Computed values

Q: What does r2SCAN and r2SCAN+rVV10 give for Ruddlesden-Popper Zr2Ba3S7 (I4/mmm, tetragonal)?
A: The static dielectric constant ε0 is 50.

Q: What does r2SCAN+U give for rhombohedral Ti2VP3O12 (R-3c, rhombohedral)?
A: The effective mass of holes in the a–b plane is 10 m_0 and the hole eff. mass (c direction) is 2.0 m_0.